SrPdAgSn₂ (I4̄m2) by r2SCAN → ΔE_hull 44 meV per atom, cohesive energy of the solid 3.59 eV per atom, DOS at the Fermi level 0.44 per eV per atom, γ_band 5.25 mJ/(mol K²), calculated density 7.25 g cm⁻³, ΔH_f (incl. SOC) -0.527 eV per atom
zinc blende NbN (F4̄3m), pressure: 1.5 GPa by PBEsol+DMFT → Sommerfeld coefficient γ 4.454 mJ/(mol K²) [experiment: NbN (phase not stated) at ambient pressure: Sommerfeld coefficient 2.6 mJ/(mol K²) (low-temperature specific heat)]
La₅MgZn₆ (Immm) by r2SCAN → ΔE_hull 45 meV per atom, cohesive energy of the solid 2.81 eV per atom, DOS at the Fermi level 0.73 per eV per atom, γ_band 20.6 mJ/(mol K²), calculated density 6.16 g cm⁻³
Sr₃Cu₄ (Cmcm) by r2SCAN → ΔE_hull 71 meV per atom, cohesive energy of the solid 3.00 eV per atom, DOS at the Fermi level 0.54 per eV per atom, γ_band 8.96 mJ/(mol K²), calculated density 5.07 g cm⁻³
Ba2CaAg (P4mm) by r2SCAN → ΔE_hull 38 meV per atom, cohesive energy of the solid 2.38 eV per atom, DOS at the Fermi level 0.50 per eV per atom, γ_band 4.76 mJ/(mol K²), calculated density 4.06 g cm⁻³
Co₃RhSb₄ (P2/m) by r2SCAN → ΔE_hull 106 meV per atom, cohesive energy of the solid 3.86 eV per atom, DOS at the Fermi level 0.49 per eV per atom, γ_band 9.28 mJ/(mol K²), calculated density 9.14 g cm⁻³, ΔH_f (incl. SOC) -0.133 eV per atom
MgNb2B6 (P6/mmm) by PBEsol+DMFT → Sommerfeld coefficient γ 4.122 mJ/(mol K²)
CuZn₂Ga₆ (R3) by r2SCAN → ΔE_hull 143 meV per atom, cohesive energy of the solid 2.55 eV per atom, DOS at the Fermi level 0.30 per eV per atom, γ_band 6.39 mJ/(mol K²), calculated density 6.60 g cm⁻³
Sc2TiSe4 (Cmmm) by PBEsol+DMFT → Sommerfeld coefficient γ 23.002 mJ/(mol K²)
Mg₃Rh₂In₇ (C2/c) by r2SCAN → ΔE_hull 0.0 meV per atom, cohesive energy of the solid 3.07 eV per atom, DOS at the Fermi level 0.32 per eV per atom, γ_band 8.9 mJ/(mol K²), calculated density 6.78 g cm⁻³
YBiS₃ (P2₁/m) by r2SCAN+rVV10 → lattice vibrational entropy at 50 K 22.5 J/(mol K), lattice vibrational entropy at 100 K 60.0 J/(mol K), lattice vibrational entropy at 200 K 124.5 J/(mol K), lattice vibrational entropy at 298 K 169.5 J/(mol K), lattice vibrational entropy at 600 K 253.5 J/(mol K), lattice vibrational entropy at 1000 K 316.5 J/(mol K)
Sr₂Sc₂Bi₂S (I4/mmm) by r2SCAN+rVV10 → ΔE_hull 46 meV per atom, cohesive energy of the solid 4.22 eV per atom, DOS at the Fermi level 0.69 per eV per atom, γ_band 11.41 mJ/(mol K²), calculated density 5.81 g cm⁻³, ΔH_f (incl. SOC) -1.272 eV per atom
Pt₂TiAl (Pmmm) by r2SCAN → ΔE_hull 15 meV per atom, cohesive energy of the solid 5.95 eV per atom, DOS at the Fermi level 0.38 per eV per atom, γ_band 3.60 mJ/(mol K²), calculated density 12.93 g cm⁻³, ΔH_f (incl. SOC) -1.020 eV per atom
CsPu₂F₈ (C2/m) by r2SCAN+U → ΔE_hull 0.0 meV per atom, DOS at the Fermi level 0.69 per eV per atom, γ_band 17.8 mJ/(mol K²), calculated density 7.09 g cm⁻³, Fermi-level DOS including spin-orbit effects 0.71 per eV per atom
Ta₃S₂ (Aem2) by r2SCAN → lattice vibrational entropy at 50 K 11.5 J/(mol K), lattice vibrational entropy at 100 K 42.5 J/(mol K), lattice vibrational entropy at 200 K 101.0 J/(mol K), lattice vibrational entropy at 298 K 143.5 J/(mol K), lattice vibrational entropy at 600 K 226.0 J/(mol K), lattice vibrational entropy at 1000 K 288.5 J/(mol K)
Ni₃RhPt₄ (I4/mmm) by PBEsol+DMFT → Sommerfeld coefficient γ 63.112 mJ/(mol K²)
amorphous zirconium-copper (64 at.% Zr and 36 at.% Cu) by r2SCAN (remark: a learned potential made the glass) → S_vib at T = 300 K 4.59 k_B per atom, phonon zero-point energy 25.8 meV per atom
CaCuAl₂ (Cmcm) by r2SCAN → ΔE_hull 0.0 meV per atom, cohesive energy of the solid 3.65 eV per atom, DOS at the Fermi level 0.36 per eV per atom, γ_band 3.36 mJ/(mol K²), calculated density 3.41 g cm⁻³
Mn₃Ge (P6₃/mmc) by PBEsol+DMFT → Sommerfeld coefficient γ 77.68 mJ/(mol K²) [experiment: Mn3Ge (phase not stated): Sommerfeld coefficient 22.48 mJ/(mol K²) (single crystal, fit over 2-15 K, low-temperature specific heat)]
non-crystalline Sn-Si-In-O (cation ratio Sn:Si:In = 69:23:8) by r2SCAN+rVV10 (remark: a learned potential made the glass) → S_vib at T = 300 K 2.26 k_B per atom, phonon zero-point energy 76.3 meV per atom
CuVO₃ (Pnma) by r2SCAN+U, harmonic → ratio of upper to lower edge of the lowest phonon band gap (r2SCAN+U, 1 if no gap) 1.26, phonon zero-point energy E_ZP from r2SCAN with a Hubbard U correction 65.8 meV per atom, phonon entropy at 298 K calculated with r²SCAN+U 124.5 J/(mol K)
LiAlSe₂ (Pna2₁) by r2SCAN → lattice vibrational entropy at 50 K 14.4 J/(mol K), lattice vibrational entropy at 100 K 39.6 J/(mol K), lattice vibrational entropy at 200 K 84.0 J/(mol K), lattice vibrational entropy at 298 K 117.2 J/(mol K), lattice vibrational entropy at 600 K 182.8 J/(mol K), lattice vibrational entropy at 1000 K 232.4 J/(mol K)
TiMn (Pm-3m) by r2SCAN → ΔE_hull 0.0 meV per atom, cohesive energy of the solid 4.08 eV per atom, DOS at the Fermi level 0.87 per eV per atom, γ_band 4.08 mJ/(mol K²), calculated density 6.14 g cm⁻³
Fe₃RhPd₂ (Cmmm) by r2SCAN → ΔE_hull 59 meV per atom, cohesive energy of the solid 4.73 eV per atom, DOS at the Fermi level 0.77 per eV per atom, γ_band 10.86 mJ/(mol K²), calculated density 9.81 g cm⁻³